First-principles data

hybrid DFT (HSE06) run on C9H13NO3 (space group No. 2) finished: calculated E_g = 5.97 eV
optB88-vdW run on Y2CuPd (space group No. 225) finished: calculated E_g = 0.00 eV
hybrid DFT (HSE06) run on Ba3Nb2MoO9 (space group P-3m1) finished: calculated E_g = 0.00 eV
r2SCANh run on AcCuF6 (space group No. 166) (remark: not the ground state) finished: calculated E_g = 2.94 eV